Calculated properties

Formula, Symmetry, Case, measured, Theory, Remark, Computed E_gap [eV]
NaBrO3, P213, -, "optical gap 4.85 eV (single crystal, fundamental absorption, indirect transitions, optical absorption)", r2SCANh, -, 6.2
AuCu2GeTe4, I-42m, -, -, r2SCAN+rVV10, -, 0.0
CuSb6O16S2, P-1, -, -, HSE06, -, 2.9
ordered ZnS0.5Se0.5, R3m, -, -, r2SCANh+SOC, -, 2.5
FeSeS, P21/c, "(010)-oriented surface, 11.0-Å-thick slab", -, HISS, "doubtful: the k-points may have missed a band edge, or a crossing of bands", 2.3
VCs2I4Br2, P-1, -, -, r2SCAN+U+rVV10, -, 0.2
Y2LaF3At6, Cm, -, -, DD-RSH-CAM, -, 3.6
K2ZrTaC6, Fm-3m, -, -, rSCAN, -, 0.0